First-principles data

PET-OMAD-S (machine-learned potential) run on B3P2Sb [#44] finished: conventional cell volume = 159.9 Å³, number of formula units Z = 2
r²SCAN run on MnCo2Ir [P4/mmm] finished: conventional cell volume = 198.7 Å³, number of formula units Z = 4
r²SCAN run on Y2Au3Al5 [#72] finished: conventional cell volume = 774.4 Å³, number of atoms in the cell = 40, volume per atom = 19.36 Å³
SOGGA11 run on Pb2Zn4SSe5 [P3m1] finished: conventional cell volume = 340.2 Å³, number of formula units Z = 1, volume per atom = 28.35 Å³